With DFT-r2SCAN, we obtain for ScAl2Te4 (Imma) a cell volume of 822.5 Å³ and a number of atoms in the cell of 28.